Formula  Space group  Functional  Spin moment per Ni atom [μ_B]  experimental value
Ni3P  I-4  rev-vdW-DF2  0.00  -
NiSO4·H2O  C2/c  LAK  1.73  -
NiSO<sub>4</sub>  Cmcm, orthorhombic  HSEsol  1.73  ordered moment 2.1 μB (orthorhombic, for Ni, 4.2 K)
double perovskite Ba<sub>2</sub>NiWO<sub>6</sub>  -  PBE+D3  1.56  ordered moment 2.3 μB (perovskite, for Ni, neutron diffraction)